formula & space group & functional & formation energy from the elements [eV/atom] \\
\hline
InLaNiO₆Ru & C2 & r²SCAN+U & -1.96 \\
AlGePt₆ & I-42m & r2SCAN meta-GGA & -0.52 \\
Bi₂CuO₆Ru & P2₁/c & r2SCAN meta-GGA & -1.09 \\
Nb2S & P4/nmm & r2SCAN meta-GGA & -0.77 \\